Calculated properties

* I4/mcm TlInSe2(100) on F-43m AlAs(111)A: r²SCAN+rVV10 interface separation energy 0.681 J/m^2, closest atomic contact across the interface 2.44 angstrom, interface dipole Δ -0.129 eV
* film of Fddd TiGe2 (111) on P21/c BaO2H2 (10-1): r²SCAN+rVV10 (remark: this method failed a lab check: work of separation) interface separation energy 0.53 J/m^2
* film of I4/mmm NbPd3 (101) on I-42d CdSnAs2 (110): r²SCAN+rVV10 (remark: this method failed a lab check: work of separation) interface separation energy 2.84 J/m^2
* film of P63/mmc Ru (10-10) on Pm-3m Mg3NF3 (100): r²SCAN+rVV10 (remark: this method failed a lab check: work of separation) interface separation energy 1.92 J/m^2
* P63/mmc V2AlC(0001) on P6222 TaGe2(0001): r²SCAN+rVV10 interface separation energy 5.58 J/m^2, closest atomic contact across the interface 2.59 angstrom, work function difference (film minus the substrate) 0.417 eV
* Pnma SrZnO2(001) on P42/mnm SnO2(101): r²SCAN+rVV10 interface separation energy 2.34 J/m^2, closest atomic contact across the interface 1.96 angstrom, interface dipole Δ -1.48 eV
* F-43m InP(110) on R-3m RbYS2(10-14): r²SCAN+rVV10 interface separation energy 0.586 J/m^2, closest atomic contact across the interface 2.63 angstrom, interface dipole Δ 1.35 eV
* Pm-3m YbIn(100) on Fm-3m LaS(100): r²SCAN+rVV10 interface separation energy 1.18 J/m^2, closest atomic contact across the interface 2.84 angstrom, work function difference (film minus the substrate) 2.00 eV
* film of Fddd RuAl2 (111) on P-62m CaP (10-10): r²SCAN+rVV10 interface separation energy 1.79 J/m^2, closest atomic contact across the interface 2.34 angstrom, interface dipole Δ 1.42 eV
* film of Fm-3m CaO (100) on P-3m1 BaMg2Sb2 (0001): r²SCAN+rVV10 interface separation energy 0.774 J/m^2, closest atomic contact across the interface 2.02 angstrom, interface dipole Δ -1.63 eV
* film of P63/mmc Cd (10-10) on R-3m B13C2 (01-12), coincidence cell 3: r²SCAN+rVV10 interface separation energy 2.46 J/m^2, closest atomic contact across the interface 2.19 angstrom, work function difference (film minus the substrate) -1.25 eV
* rutile-type IrO2 (110) covered by Ru (0001): r²SCAN+rVV10 (remark: this method failed its lab check) work of interfacial separation per unit area 2.95 J/m^2, work of adhesion (limited to the metal's work of cohesion) 2.95 J/m^2, contact angle (CA) 95 °